Simulation summary

| compound | symmetry | system | method | remark | result |
|---|---|---|---|---|---|
| MgZrTiO₅ | Cmc2₁ | Sc_Ti, 1 out of 6 | WC | - | net spin moment of the cell 1 μB; largest spin moment on one atom 0.408 μB |
| Li2HOCl | P4mm | neutral H vacancy, 40-atom cell | LDA | - | net spin moment of the cell 1 μB; largest spin moment on one atom 0.656 μB |
| tetragonal SrHfO3 | I4/mcm | Rb substituting for Sr, 1 in 8 | RS-DDH | doubtful | net spin moment of the cell 1 μB |
| barium nickelate | P6₃mc | Mg_Ni, 1 out of 6 | DSH | - | net spin moment of the cell 2 μB; largest spin moment on one atom 1.281 μB |
| HfVSi₂O₇ | C2 | F_O (site 1 of 4), 1 out of 21 | PBEsol | - | net spin moment of the cell 8 μB; largest spin moment on one atom 2.269 μB |
| zircon-type lutetium orthovanadate | I4₁/amd | Sr_Lu, 1 out of 6 | WC | doubtful: the moment doesn't fit the electron count, so bands are partly filled on this k-mesh | net spin moment of the cell 0.847 μB; largest spin moment on one atom 0.069 μB |
| Sr₂FeAuO₆ | R3̄ | Ca_Sr, 1 out of 6 | r2SCAN | not the ground state | net spin moment of the cell 14.96 μB; largest spin moment on one atom 3.815 μB |
| MgO | Fm-3m | Nb substituting for Mg, 3.7% Nb | r2SCAN | - | net spin moment of the cell 3 μB; largest spin moment on one atom 1.682 μB |